First-principles data

[r2SCAN+rVV10] La4Bi3Sb (P2/c), 121Sb Mössbauer spectrum: isomer shift (IS) at the Sb site relative to InSb = 1.08 mm/s, Mössbauer quadrupole coupling of antimony = 0.09 mm/s
[r2SCAN] Nd2TiVO6 (#128) (remark: 4f moments left out): max. atomic moment = 1.77 μ_B, saturation magnetisation μ_0M_s = 0.00 T, Fermi-level spin polarization magnitude = 0.00 %, energy gain of the FM state over the most stable alternative spin configuration = -119.3 meV per magnetic atom
[r2SCAN] Mo3Mn3B8 (#25): ΔH_f = -0.44 eV per atom
[r2SCAN+U+rVV10] UTiI6 (#12): G-modulus = 7.0 GPa, Young's modulus E = 17.6 GPa, Poisson ratio = 0.25, volumetric mass density = 5.31 g/cm³, modulus of hydrostatic compression = 11.3 GPa, universal anisotropy = 1.7